DFT results

SevenNet-l3i5 (machine-learned potential) predicts that In4Al2PAs5 (Cm) has a unit cell volume of 648.8 Å³ and a number of formula units Z of 2.